DFT results

1. NaNd3GeS7 in P63, at 300 K: r2SCAN lattice thermal conductivity κL in the a direction 1.9 W/(m·K), b-direction phonon thermal conductivity kph 1.9 W/(m·K), lattice thermal conductivity κl in the c direction 2.7 W/(m·K)
2. BaSr2AlO4F in I4/mcm, at 600 K: r2SCAN lattice thermal conductivity κL in the a direction 1.8 W/(m·K), b-direction phonon thermal conductivity kph 1.8 W/(m·K), lattice thermal conductivity κl in the c direction 1.9 W/(m·K)